Calculations on Pb3Mn2Si4O14 (No. 150) with PBE+U (remark: another spin order may be lower) yield a total spin moment of 8.00 μB/formula unit.
Calculations on InGaI3 (P21/c) with r2SCAN+rVV10 yield a net magnetic moment of 0.00 μB per formula unit.
Calculations on Eu3Ir2H12 (No. 164) with r2SCAN meta-GGA yield a net magnetic moment per f.u. of 21.00 μB.
Calculations on Ta5Ga3C (P63/mcm) with r2SCAN meta-GGA yield a magnetic moment of 0.00 μB per formula unit.
With r2SCAN+U, we obtain for Ca3Fe2Si3O12 (No. 230) a magnetic moment per formula unit of 0.00 μB.
Calculations on LiFeF6 (No. 148) with r2SCAN+U (remark: the magnetic order is undecided) yield a magnetic moment per formula unit of 0.00 μB.
Calculations on BaRu2Si (No. 63) with r2SCAN+rVV10 yield a magnetic moment per formula unit of 0.00 μB.
Calculations on Fe6Mn2Co (No. 148) with MS0 (remark: another spin order may be lower) yield a total magnetic moment of 16.90 μB/formula unit.